Computed values

alpha-BiNbO₄
functional: r²SCAN, harmonic
upper-to-lower edge frequency ratio of the lowest phonon band gap (r2SCAN, 1 if no gap): 1
r2SCAN ZPE: 61.5 meV/atom
phonon entropy at 298 K calculated with r2SCAN: 137.4 J/(mol K)
measured: BiNbO4 (phase not stated): standard entropy = 147.9 J/(mol K) (298.15 K, low-temperature heat capacity)

Sc3TiIn4 (P4/mmm)
functional: r²SCAN
energy above hull (E_hull): 10 meV/atom
crystal binding energy relative to isolated atoms: 3.77 eV per atom
DOS(E_F): 0.46 per eV per atom
band-structure Sommerfeld coefficient γ_band: 8.64 mJ/(mol K²)
crystal density: 6.21 g/cc

Fe1 Mn1 N1 Zn1 (R3m)
functional: r²SCAN
energy above hull (E_hull): 144 meV/atom
crystal binding energy relative to isolated atoms: 3.70 eV per atom
DOS(E_F): 0.50 per eV per atom
band-structure Sommerfeld coefficient γ_band: 4.68 mJ/(mol K²)
crystal density: 6.87 g/cc

Ga1 Rh2 Th1 (P6₃/mmc)
functional: r²SCAN
energy above hull (E_hull): 10 meV/atom
crystal binding energy relative to isolated atoms: 5.84 eV per atom
DOS(E_F): 0.53 per eV per atom
band-structure Sommerfeld coefficient γ_band: 4.96 mJ/(mol K²)
crystal density: 11.2 g/cc
DFT+SOC formation energy: -0.939 eV per atom

Fe1 La1 N4 Zr2 (Cmcm)
functional: r²SCAN
energy above hull (E_hull): 52 meV/atom
crystal binding energy relative to isolated atoms: 6.38 eV per atom
DOS(E_F): 0.41 per eV per atom
band-structure Sommerfeld coefficient γ_band: 7.76 mJ/(mol K²)
crystal density: 6.97 g/cc

Ba2 Sb1 Se5 Te1 (Cmc2₁)
functional: r²SCAN+rVV10
energy above hull (E_hull): 54 meV/atom
crystal binding energy relative to isolated atoms: 3.74 eV per atom
DOS(E_F): 0.11 per eV per atom
band-structure Sommerfeld coefficient γ_band: 2.34 mJ/(mol K²)
crystal density: 5.42 g/cc
DFT+SOC formation energy: -1.152 eV per atom

Hf1 K2 O6 Ru1 (Fm3̄m), constrained to the K₂NbRuO₆ lattice
functional: PBEsol+DMFT
electronic specific-heat coefficient γ: 30.62 mJ/(mol K²)

Co3 Rh2 Ru1 (P1̄)
functional: PBEsol+DMFT
electronic specific-heat coefficient γ: 51.894 mJ/(mol K²)